{"compound": "HfBaO2", "space_group": "R3m, No. 160", "method": "GGA-PBE", "conventional cell volume (hexagonal axes) [Å³]": 246.0, "number of formula units Z": 3}
{"compound": "Na2NiGaF7", "space_group": "Imma", "method": "GGA-PBEsol", "remark": "not the ground state", "unit cell volume (44 atoms) [Å³]": 540.1}
{"compound": "SnAg8Se6", "space_group": "Pmn21, No. 31", "method": "RPBE", "remark": "it relaxed far from the starting structure", "conventional cell volume [Å³]": 776.1, "number of formula units Z": 2}
{"compound": "In31NbTe16Se32", "space_group": "Cm", "method": "r2SCAN+rVV10", "unit-cell volume (Z = 2) [Å³]": 5414, "volume per atom [Å³]": 33.84}